Calculated properties

1. KTlCl2 (space group R-3m): r²SCAN min. optical phonon freq. at Γ (imag. as negative) 50.79 cm-1
2. Rh4Cr (space group I4/m), +0.5% [100] uniaxial strain: SevenNet-0 (machine-learned potential) min. optical phonon freq. at Γ (imag. as negative) 106.6 cm-1
3. YNi4Cu (space group F-43m): HISS min. optical phonon freq. at Γ (imag. as negative) 116.5 cm-1
4. InGeCrF6 (space group P3), in the InSnCrF6 lattice: r2SCAN+rVV10 (remark: doubtful) min. optical phonon freq. at Γ (imag. as negative) 64.99 cm-1
5. Cd2HgZn3O6 (space group P3m1), on the lattice of Mg2HgZn3O6: r²SCAN min. optical phonon freq. at Γ (imag. as negative) -51.86 cm-1
6. RhIrMnW (space group I-4m2): r²SCAN (remark: not the ground state) min. optical phonon freq. at Γ (imag. as negative) 135.2 cm-1
7. In3AgSb2Te2 (space group P-4m2), (001) in-plane biaxial strain of +3%: GAM min. optical phonon freq. at Γ (imag. as negative) 29.29 cm-1
8. ordered In0.5Ga0.25Al0.25P (space group I-42m): r²SCAN min. optical phonon freq. at Γ (imag. as negative) 89.09 cm-1, mean κ_lat (T = 300 K) 39.20 W/mK, basal-plane (⊥ c) lattice thermal conductivity at T = 300 K 41.09 W/mK, κ_L along the c axis at 300 K 35.42 W/mK, directionally averaged lattice thermal conductivity at 300 K without isotope scattering 39.67 W/mK